V4AlSe8 (F-43m, #216), Mo-for-vanadium substitution, site fraction 1/8 by r²SCAN => mean distance from the doped site to its 9 nearest neighbours 2.718 Å